First-principles data

Compound	Space group	Theory	Result
Li2ZrPd2As2	R-3m	r²SCAN	volume of the unit cell (hexagonal axes) 332.6 Å³; number of formula units Z 3
Zr6Co6Ni17	No. 225	PBE	cell volume (116 atoms) 1503 Å³
Rb3CrH6	No. 225	r²SCAN	cell volume 688.4 Å³; number of atoms in the cell 40
ScBSb2	P3m1	PBE	unit cell volume (4 atoms) 93.04 Å³
Sn2ScNbO6	No. 123	PBE	volume of the unit cell 135.7 Å³; number of atoms in the cell 10; volume per atom 13.57 Å³
ZrSi2	P21/m	vdW-DF2	unit cell volume 108.4 Å³; number of formula units Z 2
BeAgAuGeS4	No. 82	SG4	unit-cell volume (Z = 2) 303.2 Å³
MgGdPd4In2	No. 166	MACE-MPA-0 (machine-learned potential)	unit-cell volume (hexagonal axes) 446.3 Å³; number of atoms in the cell 24
Au2PbS3	Cc	PBE	unit-cell volume 841.7 Å³; number of formula units Z 4
FeBiTe	No. 14	PBE0	volume of the unit cell (Z = 4) 255.5 Å³; volume per atom 21.30 Å³
Cs2TlBiSe3	No. 2	r2SCAN+rVV10	cell volume V (56 atoms) 2167 Å³; volume per atom 38.70 Å³
NaInSnTe4	I-4	MACE-MPA-0 (machine-learned potential)	volume of the unit cell (Z = 2) 543.3 Å³